DFT results

Within r²SCAN+U, Mn4Nb2O9 (P-3c1) is found to have a unit cell volume of 351.0 Å³ and a number of formula units Z of 2.

Within PBEsol, calcite-type FeBO3 is found to have a unit cell volume (hexagonal axes, Z = 6) of 265.0 Å³.

Within r²SCAN+rVV10, alpha-GaAsO4 (P3121) is found to have a unit cell volume (18 atoms) of 239.1 Å³.

Within r2SCAN, ZrHfLu2N2O4 (C2) is found to have a unit cell volume of 258.0 Å³, a number of formula units Z of 2 and a volume per atom of 12.90 Å³.

Within r2SCAN, Y2Si2S7 (C2/m) is found to have a unit cell volume (Z = 2) of 538.4 Å³.

TiSnS2Se2 (P3m1) was studied in rVV10, where its unit cell volume (Z = 2) equals 281.9 Å³.

Ti4C3Bi (R-3m) was studied in r2SCAN, where its unit cell volume (hexagonal axes, 24 atoms) equals 314.6 Å³ and its volume per atom equals 13.11 Å³.

the indium gallium aluminum nitride In2Ga2AlN5 (C2221) was studied in PBE, where its unit cell volume equals 524.6 Å³ and its number of formula units Z equals 4.